Simulation summary

Crystal  Space group  Functional  Result
La3Al4Sn2  C2/m  r²SCAN  La 5d projected DOS at the Fermi level (states/eV per La atom) 0.64; La 4f projected DOS at the Fermi level (states/eV per La atom) 0.056; Al 3p projected DOS at the Fermi level (states/eV per Al atom) 0.16; Sn 5s projected DOS at the Fermi level (states/eV per Sn atom) 0.014; Sn 5p projected DOS at the Fermi level (states/eV per Sn atom) 0.097
HfNi15Sn4  P4/mmm, no. 123  r²SCAN  Hf 5d projected DOS at the Fermi level (states/eV per Hf atom) 0.095; Ni 3d projected DOS at the Fermi level (states/eV per Ni atom) 0.52; Sn 5s projected DOS at the Fermi level (states/eV per Sn atom) 0.025; Sn 5p projected DOS at the Fermi level (states/eV per Sn atom) 0.11